DFT results

r2SCAN+rVV10 gives Cu2Mn3Te4 (I-42m) a maximum local magnetic moment of 4.26 μ_B, a magnetization of 0.00 T and an energy by which FM order is favored over the best competing order of -230 meV per magnetic atom.
r2SCAN+U gives C2/c FeSiO₃ clinopyroxene a formation energy of -2.48 eV/atom. In the lab, FeSiO3 (ferrosilite, Pbca) shows a formation enthalpy of -1195 kJ/mol (298 K).
PBEsol predicts that monoclinic SrCrMoO₆ (Cm, #8) has a ρ_calc of 3.684 g cm⁻³, an average nearest-neighbour interatomic distance of 1.831 Å, a lattice parameter along the a axis of 11.19 Å, a unit-cell parameter b of 3.853 Å, a cell parameter along the c axis of 7.115 Å and a cell angle beta (conventional cell) of 103.1 °.
r2SCAN gives tetragonal ThGeO₄ (I4₁/amd, #141) an energy above the ground-state hull of 0.0 meV/atom, a cohesive energy of 6.55 eV/atom, a ρ_calc of 7.09 g cm⁻³ and a DFT+SOC formation energy of -3.016 eV/atom. When it is measured, the density is 7.08 g/cm³ (zircon (β), directly measured density).
r2SCAN+rVV10 with dielectric-dependent hybrid r2SCAN band edges predicts that AgInSe₂(110) [I4̄2d] deposited on ZnSnAs₂(110) [I4̄2d] (remark: not checked against measurements) has a VBM of AgInSe₂ relative to ZnSnAs₂ of -0.63 eV and a CBM of AgInSe₂ relative to ZnSnAs₂ of -0.22 eV.
r2SCAN+rVV10 gives monoclinic KBi₂VO₆ (Cc, #9) a net spin moment of 0.00 μB/atom.
r2SCAN+rVV10 gives monoclinic CrPSe₃S (C2/m, #12) an elastic constant C46 of 0.5 GPa.
r2SCAN with spin–orbit coupling predicts that monoclinic Bi₂Te₂S (P2₁/m, #11) (remark: The undoped crystal's own electrons and holes change the coefficient by 10 μV/K or more up to 10¹⁹ per cm³ at 300 K, up to 10²⁰ at 600 K and up to 10²¹ at 900 K, and the second set's often at heavier doping and lower temperature too. Those values, of which some even have their sign reversed, hang on the gap, and on giving electrons and holes the same relaxation time. r2SCAN usually makes a gap too narrow. HSE06 gives these bands a gap of 0.18 eV) has a 300 K conductivity-to-relaxation-time ratio (undoped) of 0.72 ×10¹⁸ per Ω m s, a 600 K conductivity-to-relaxation-time ratio (undoped) of 4.8 ×10¹⁸ per Ω m s and a 900 K conductivity-to-relaxation-time ratio (undoped) of 12 ×10¹⁸ per Ω m s.
the study of a defect (r2SCAN, against HSE06's band edges) predicts that a H interstitial in tetragonal BeCdSn₂P₄ (I4̄, #82) has a ΔEf of the defect at midgap under optimal growth conditions for its formation of 1.59 eV.
r2SCAN gives tetragonal LaPd₂In₂ (I4/mmm, #139) a resistivity–mean free path product along the worst axis of 22.7 ×10⁻¹⁶ Ω m².
r2SCAN predicts that orthorhombic Fr₂RbSiF₇ (Cmmm, #65) has an energy above the ground-state hull of 9 meV/atom, a ρ_calc of 5.46 g cm⁻³ and a DFT+SOC formation energy of -3.288 eV/atom.
HSE12 predicts that rhombohedral ordered Mg₀.₂Zn₀.₈Se₀.₄Te₀.₆ (R3m, #160) has a lowest Γ-point phonon frequency excluding acoustic modes (imaginary reported as negative) of 29.22 cm-1.
r2SCAN predicts that Pd8Ge2S (C2/m) has a DOS at the Fermi level of 0.35 per eV per atom.
MS2 predicts that tetragonal CsO₂ has a net spin moment of 0.33 μB/atom.
r2SCAN gives Ti2CrPt (Fm-3m) a cohesive energy with SOC of 5.00 eV/atom.
r2SCAN+rVV10 with HSE06 band edges predicts that ScAl₃N₄(010) [Cm] [wurtzite (11-20)] deposited on Ag₂SO₄(001) [Fddd] has a VBM of ScAl₃N₄ relative to Ag₂SO₄ of 0.47 eV and a CBM of ScAl₃N₄ relative to Ag₂SO₄ of 2.35 eV.
r2SCAN+rVV10 gives IrF₃(0001) [R3̄c]/BAs(110) [F4̄3m] a shortest interatomic distance across the interface of 1.31 Å and an interface dipole potential step ΔV of 1.64 eV.
r2SCAN predicts that orthorhombic Sm₃SbO₇ (Cmcm, #63) has a Sm-projected mean phonon frequency of 137 cm-1, a Sb-projected mean phonon frequency of 245 cm-1 and an O-projected mean phonon frequency of 420 cm-1.
r2SCAN+rVV10 gives triclinic MnTa₂S₆ (P1̄, #2) a theoretical minimum direct band gap of 0.25 eV and a theoretical band gap with SOC of 0.13 eV.
HSE06 predicts that monoclinic Sr₂CaPt₃Si₆ (C2/m, #12) has a theoretical bandgap of 0.00 eV.
HSE06 predicts that rhombohedral NiPtO₃ (R3̄, #148) has a high-frequency dielectric constant of 6.22, a n of 2.49, a linear birefringence of 0.149, a reflectance in the transparent region below the gap of 0.183 and an electronic polarizability αe of 8.03 Å³ per formula unit.
PET-MAD-S 1.6 (machine-learned potential) gives cubic La₃CAs (Pm3̄m, #221) a Hill-averaged shear modulus GH of 36.79 GPa, an E_Hill of 93.40 GPa, an elastic stiffness coefficient c11 of 141.4 GPa, an elastic stiffness coefficient c12 of 30.61 GPa, an elastic stiffness coefficient c44 of 27.82 GPa and a Poisson's ratio (Hill) of 0.270.
r2SCAN gives monoclinic Sc₄GeBiSe₂ (P2/m, #10) a theoretical band gap with SOC of 0.00 eV.
r2SCAN with HSE06 band edges gives interstitial H in Ca5P8 (C2/m) (in the growth that favours it most) a defect formation energy at the valence band maximum (q = +1) of 0.19 eV and a defect formation energy at the valence band maximum (q = -1) of 3.06 eV.